Simulation summary

compound & space group & theory & result \\
\hline
monoclinic HfZrPtS6 & Cm & r2SCAN+rVV10 & volume of the conventional unit cell 384.8 Å³; number of formula units Z 2 \\
half-Heusler MgCuBi & F-43m & DFT (r2SCAN) & unit cell volume (12 atoms) 258.1 Å³; volume per atom 21.51 Å³ \\
tetragonal Na2InAlS4 & I-4 & PET-OMat-S (machine-learned potential) & volume of the unit cell 404.5 Å³; number of atoms in the cell 16 \\
Mg6PdSn2 & P-62m & DFT (r2SCAN) & unit cell volume 191.9 Å³; number of formula units Z 1 \\
orthorhombic HfGe2Te4Se & Cmcm & r2SCAN+rVV10 & cell volume (32 atoms) 935.7 Å³ \\
tetragonal In2Se5 & I4/m & MACE-MPA-0 (machine-learned potential) & volume of the unit cell (14 atoms) 428.4 Å³; volume per atom 30.60 Å³ \\
monoclinic Li6LaYBi4 & P2/m & DFT (PBE) & volume of the conventional unit cell (Z = 1) 284.6 Å³; volume per atom 23.72 Å³ \\
triclinic Cs4NaPbNS3 & P1 & DFT (r2SCAN) & unit cell volume (30 atoms) 1116 Å³; volume per atom 37.21 Å³ \\
orthorhombic Cs2Li4BiSb & Pmm2 & PBEsol+D3(BJ)+SOC & unit cell volume 233.5 Å³; number of atoms in the cell 8 \\
orthorhombic Hg2ZnTe3 & Imm2 & Stillinger-Weber (force field) & unit cell volume 381.7 Å³; number of atoms in the cell 12 \\
monoclinic RuNi3Si4 & Pm & PET-OMat-S (machine-learned potential) & conventional cell volume 100.3 Å³; number of formula units Z 1 \\
tetragonal W2Co3Al & P4/mmm & TM & cell volume (Z = 1) 73.64 Å³ \\
GeSe2 & P63/mmc & r2SCAN+rVV10 & cell volume (Z = 2) 129.2 Å³ \\
ScBN2 & P4/mmm & PET-OMAD-S (machine-learned potential) & unit-cell volume 36.48 Å³; number of formula units Z 1; volume per atom 9.120 Å³ \\
tetragonal Cs2SnBrI5 & I4mm & DFT (PBEsol) & unit-cell volume 754.5 Å³; number of formula units Z 2; volume per atom 41.92 Å³ \\
alpha-GeTe & R3m & DFT (PBEsol) & volume of the unit cell (hexagonal axes) 157.1 Å³; number of formula units Z 3 \\
cubic Ni4CdIn & F-43m & DFT (r2SCAN) & cell volume 322.3 Å³; number of formula units Z 4 \\
orthorhombic Li2MgGeSe4 & Pmn2_1 & DFT (PBE) & unit cell volume 397.9 Å³; number of formula units Z 2; volume per atom 24.87 Å³ \\
trigonal La7ScTi8Sb8O48 & P312 & r2SCANh & cell volume (Z = 1) 947.5 Å³ \\
orthorhombic Mg4H5F3 & Imm2 & DFT (PBEsol) & cell volume V 250.4 Å³; number of formula units Z 2; volume per atom 10.44 Å³ \\
Ti2NbN3 & P-3m1 & DFT (PBEsol) & unit-cell volume 58.24 Å³; number of atoms in the cell 6 \\
hexagonal LaPt2B & P6_222 & DFT (r2SCAN) & volume of the conventional unit cell 213.6 Å³; number of formula units Z 3 \\
orthorhombic BaTi2O4 & Pmmn & r2SCAN+U & unit cell volume 406.3 Å³; number of atoms in the cell 28 \\
orthorhombic B3N3H2 & Pmmn & r2SCAN+rVV10 & cell volume (Z = 2) 144.3 Å³ \\